Simulation summary

## face-centered cubic Pd, substitutional Ge dopant (GePd), substituted fraction x = 1/27
r2SCAN results
substitution energy: -1.69 eV

## AgGaO2 in Pna21, Pb substituting for Ga, 1 in 8
r2SCAN results
substitution energy: 3.49 eV

## Ta4InC2P in P-6m2, Nb at the Ta position (NbTa) (site 1 of 2), substituted fraction x = 1/16
OFR2 results
remark: doubtful: it includes the strain energy of another functional's geometry
substitution energy: -0.20 eV

## As2S5 in Fdd2, Se at the S position (SeS) (next to 2 As), substituted fraction x = 1/30
PBEsol results
substitution energy: 0.14 eV

## delta′-Ti2N, Rh at the Ti position (RhTi), substituted fraction x = 1/20
vdW-DF2 results
remark: doubtful: it includes the strain energy of another functional's geometry
substitution energy: 1.94 eV

## tantalum molybdenum nitride TaMoN in P4/nmm, Pt at the Mo position (PtMo), substituted fraction x = 1/8
HSE06 results
substitution energy: 1.12 eV

## ordered Ba0.25Ca0.75Al2 in P3m1, Sc at the Ca position (ScCa) (next to 12 Al, 3 Ba and 1 Ca), substituted fraction x = 1/9
PBEsol results
substitution energy: 0.16 eV

## titanium ruthenium antimonide Ti2Ru3Sb2 in R3m, Pb at the Sb position (PbSb) (11-fold site), substituted fraction x = 1/14
r²SCAN+rVV10 results
substitution energy: 1.49 eV

## B11 TiAu, Ge at the Au position (GeAu), substituted fraction x = 1/16
PBEsol results
substitution energy: 0.33 eV

## cobalt silicide Co3Si in P6_3/mmc, Sn at the Co position (SnCo), substituted fraction x = 1/18
HSE06 results
substitution energy: 1.00 eV

## cadmium indium tin oxide CdIn2SnO6 in R3, Si at the In position (SiIn) (site 1 of 2), substituted fraction x = 1/6
HSE06 results
remark: doubtful: it includes the strain energy of another functional's geometry
substitution energy: -0.66 eV

## lithium strontium tin selenide Li2SrSnSe4 in I-42m, Mg at the Li position (MgLi), substituted fraction x = 1/8
r2SCAN results
substitution energy: 1.18 eV

## Ca-Mg-La compound Ca2Mg3La in P4/mmm, Sr at the La position (SrLa), substituted fraction x = 1/4
LDA results
substitution energy: 0.13 eV

## lime (CaO), Cd at the Ca position (CdCa), substituted fraction x = 1/16
PBEsol results
substitution energy: 3.81 eV

## Ti-Pt-Al compound Ti6Pt7Al16 in Fm-3m, Hf at the Ti position (HfTi), substituted fraction x = 1/6
rMS-RPBEl results
remark: doubtful: it includes the strain energy of another functional's geometry
substitution energy: -0.29 eV

## InAl3As3Sb in Pm, Zn at the Al position (ZnAl) (next to 4 As), substituted fraction x = 1/12
PET-OMat-S (machine-learned potential) results
substitution energy: 0.63 eV

## Ir-Cu-Al compound Ir4CuAl5 in P4/mmm, Au at the Cu position (AuCu), substituted fraction x = 1/4
r2SCAN results
substitution energy: 0.20 eV

## Mg-Zn-Sn compound MgZnSn in Cmc2_1, Cd at the Zn position (CdZn), substituted fraction x = 1/8
AM05 results
remark: doubtful: it includes the strain energy of another functional's geometry
substitution energy: 0.04 eV

## NiAs-type PtSn in P63/mmc, Zn substituting for Sn, 1 in 24
vdW-DF2 results
substitution energy: 0.03 eV

## 3R-LaCuO2, Nb at the La position (NbLa), substituted fraction x = 1/8
r2SCAN results
substitution energy: 4.81 eV

## Bi6TeO12 in R-3, Zr substituting for Bi, 1 in 12
HSE06 results
substitution energy: -5.46 eV

## tantalum niobium nitride TaNbN in P-3m1, W at the Nb position (WNb), substituted fraction x = 1/8
r2SCAN results
substitution energy: 1.52 eV

## La2Ir4GeAs3 in P-4m2, Ga at the Ge position (GaGe), substituted fraction x = 1/4
HSE06 results
substitution energy: 0.09 eV

## YScInN3 in C2, Ti substituting for In (site 1 of 2), 1 in 6
r²SCAN+rVV10 results
substitution energy: -3.04 eV

## GaAl6P4As3 in Imm2, Si at the P position (SiP) (site 2 of 2), substituted fraction x = 1/8
SevenNet-0 (machine-learned potential) results
substitution energy: 1.75 eV

## Ti-Ag compound TiAg2 in P6/mmm, In at the Ag position (InAg), substituted fraction x = 1/18
r2SCAN results
substitution energy: -0.74 eV

## V2GaC in P63/mmc, Fe substituting for Ga, 1 in 8
MACE-MPA-0 (machine-learned potential) results
substitution energy: 1.39 eV

## Ba-Mg-Cu compound BaMgCu2 in R-3m, Pb at the Mg position (PbMg), substituted fraction x = 1/8
HSE06 results
substitution energy: -0.39 eV

## InGa3PAs3 in P1, Be substituting for Ga (next to 3 As and 1 P), 1 in 12
r2SCAN results
substitution energy: 0.82 eV

## Ag2GeSbS4 in Pmn2_1, Se at the S position (SeS) (site 2 of 3), substituted fraction x = 1/16
r2SCAN results
remark: doubtful: the cells may differ in a second way, such as a distortion that only some of them made, so their differences needn't come from the stated change
substitution energy: -0.16 eV

## Ta-Pd compound Ta3Pd in Pm-3n, Zn at the Pd position (ZnPd), substituted fraction x = 1/8
r2SCAN results
substitution energy: 0.69 eV

## silver gallium telluride AgGaTe2 in I-42d, Co at the Ga position (CoGa), substituted fraction x = 1/8
PBEsol results
substitution energy: 1.53 eV